First-principles data

At the r2SCAN+rVV10 level, Rb5GaBr6 (C2/m) shows a convex hull distance ΔE_hull of 59 meV per atom, an E_coh per atom of 3.06 eV/atom and a volumetric mass density of 3.53 g/cm3. At the DFT-r2SCAN level, the CdTe(110)–ErZn12 interface shows a specific interface energy γi of 0.59 J m⁻². At the DFT-r2SCAN level, Ca2SnGe2(211) (P4/mbm, no. 127) shows a workfunction of 3.66 eV. According to DFT-r2SCAN, Ti2Re3Al2 (I4/mmm, no. 139) has an E_f of -0.36 eV/atom. At the DFT-r2SCAN level, SrPbSiS4 (P2_1/m, no. 11) shows a bandgap (r2SCAN, SOC not included) of 2.91 eV. At the DFT-PBEsol level, CeIrCoSi2 (F222, no. 22) (remark: doubtful: the cells may be in different spin or electronic states, so their differences needn't come from the stated change) shows an energy relative to the I-4m2 ordering of -4.202 meV per atom. At the r2SCAN+rVV10 level, MoO2(010) [P2_1/c] deposited on BaHfN2(001) [P4/nmm] (remark: this method failed a lab check: work of separation) shows a work of separation of 0.869 J m⁻². According to r2SCAN+rVV10, Ag3RuCl8 (C222, no. 21) has a μ0M of 0.091 T and a spin polarization at EF of -60 %. According to DFT-HSE06, a Ge–O defect pair (Ge_Zr–O_i) in m-ZrO2 has a trap level Et − Ev (2+/+) of 0.89 eV, a trap depth Ec − Et (2+/+) of 4.32 eV, a trap level Et − Ev (+/0) of 1.13 eV, a trap depth Ec − Et (+/0) of 4.08 eV, a trap level Et − Ev (0/2-) of 2.52 eV and a trap depth Ec − Et (0/2-) of 2.69 eV. According to DFT-r2SCAN, SrMn2S4 (Fdd2, no. 43) has a strontium phonon band centre of 111 cm⁻¹, a manganese phonon band centre of 192 cm⁻¹ and a sulfur phonon band centre of 227 cm⁻¹. According to DFT-r2SCAN, ZnTeO4 (P2/c, no. 13) (+3.6% biaxial strain in the (010) plane) has an E(ε) − E(0) of 23.65 meV per atom and a mean in-plane stress σ∥ (positive = tensile) of 9.089 GPa. According to r2SCAN+SOC, La3P2(11-20) (R-3m, no. 166) (8.3 Å film) (remark: doubtful: it includes the strain energy of another functional's geometry) has an E_surf of 0.99 J m⁻².